Simulation summary

Q: What does r2SCAN meta-GGA give for Hf2Zr3Al [Pmc21]?
A: The energy above the convex hull is 84 meV atom⁻¹, the cohesive energy E_c is 5.69 eV per atom, the electronic DOS g(E_F) is 0.99 per eV per atom, the Sommerfeld constant without mass enhancement is 13.98 mJ/(mol K²), the density is 8.35 g/cc and the E_form (SOC) is -0.130 eV per atom.

Task: estimate the PBEsol+DMFT at 600 K with a fixed double counting result for intermetallic CoNi [#166].
Answer: magnetic-ion character at the poorer band edge in DMFT, set to 0 if gapless or if a wide band determines the gap 0.00 % and electronic heat capacity coefficient by DMFT 32.2 mJ/(mol K²)

Task: estimate the r2SCAN+rVV10 result for CsKP (cesium potassium phosphide) [#164].
Answer: energy above the convex hull 70 meV atom⁻¹, cohesive energy E_c 2.13 eV per atom, electronic DOS g(E_F) 0.68 per eV per atom, Sommerfeld constant without mass enhancement 4.77 mJ/(mol K²) and density 2.33 g/cc

Task: estimate the PBEsol+DMFT result for monoclinic vanadium ditelluride (VTe2) ([100]–[010] shear strain: +5.4%).
Answer: electronic specific heat coefficient 9.558 mJ/(mol K²)

Q: What does r2SCAN meta-GGA give for intermetallic Zr3FeCo8 [#160]?
A: The energy above the convex hull is 53 meV atom⁻¹, the cohesive energy E_c is 5.14 eV per atom, the electronic DOS g(E_F) is 0.67 per eV per atom, the Sommerfeld constant without mass enhancement is 19.0 mJ/(mol K²) and the density is 8.29 g/cc.

Q: What does PBEsol+DMFT give for Gd3TiO (gadolinium titanium oxide) [#115]?
A: The electronic specific heat coefficient is 12.775 mJ/(mol K²).

Q: What does PBEsol+DMFT give for PtV2S6 (platinum vanadium sulfide) [#12]?
A: The electronic specific heat coefficient is 5.067 mJ/(mol K²).

Task: estimate the r2SCAN+rVV10 result for SnTe [P63/mmc].
Answer: energy above the convex hull 68 meV atom⁻¹, cohesive energy E_c 3.20 eV per atom, electronic DOS g(E_F) 0.15 per eV per atom, Sommerfeld constant without mass enhancement 0.72 mJ/(mol K²), density 6.35 g/cc and E_form (SOC) -0.203 eV per atom
Experimentally, SnTe (Fm-3m) has a cohesive energy of 568 kJ/mol (heats of formation). Experimentally, SnTe (cubic, Fm-3m) has a density of 6.45 g/cm³ and a formation enthalpy of -61.1 kJ/mol, or -0.317 eV/atom.

Q: What does r2SCAN meta-GGA give for Ca4Au3 [R-3m]?
A: The energy above the convex hull is 58 meV atom⁻¹, the cohesive energy E_c is 3.38 eV per atom, the electronic DOS g(E_F) is 0.82 per eV per atom, the Sommerfeld constant without mass enhancement is 13.58 mJ/(mol K²), the density is 6.71 g/cc and the E_form (SOC) is -0.738 eV per atom.

Q: What does PBEsol+DMFT give for Cr3SnN (chromium tin nitride) [#221]?
A: The electronic specific heat coefficient is 38.270 mJ/(mol K²).

Q: What does r2SCAN meta-GGA give for Pt2Al with Pd substituted for 5 of the 16 Pt atoms and Zn for 4 of the 8 Al atoms?
A: The ΔV/V on formation from the elements is -4.29 %, the enthalpy of formation from the elements is -0.692 eV/atom and the energy relative to competing phases is 0.0070 eV/atom.

Q: What does PBEsol+DMFT give for YFeIrSi2 (yttrium iron iridium silicide) [#119]?
A: The electronic specific heat coefficient is 6.085 mJ/(mol K²).

Q: What does PBEsol+DMFT give for Nb2Mo2CN3 [#156]?
A: The electronic specific heat coefficient is 5.752 mJ/(mol K²).

Q: What does PBEsol+DMFT give for Nb3W [Pm-3n]?
A: The electronic specific heat coefficient is 13.952 mJ/(mol K²).

Q: What does r2SCAN, harmonic, at constant volume give for La2ZnNiO6 (lanthanum zinc nickel oxide) [#148]?
A: The isochoric heat capacity at 298 K from r2SCAN harmonic lattice dynamics is 200 J/(mol K).

Q: What does r2SCAN meta-GGA give for ZrPt [Pm-3m]?
A: The energy above the convex hull is 231 meV atom⁻¹, the cohesive energy E_c is 6.66 eV per atom, the electronic DOS g(E_F) is 0.94 per eV per atom, the Sommerfeld constant without mass enhancement is 4.46 mJ/(mol K²), the density is 12.74 g/cc and the E_form (SOC) is -0.959 eV per atom.
As measured, ZrPt (Cmcm) has a formation enthalpy of -190 kJ/mol.